First-principles data

## Pt<sub>2</sub>Ge–ZnSe(001) interface
r²SCAN with HSE06 band edges results
remark: this method failed a lab check: a barrier's change between two contacts on one III–V crystal; this method failed a lab check: a barrier's change between two nitrides or other such compounds on Si or Ge
n-SBH: 1.21 eV
p-SBH: 1.08 eV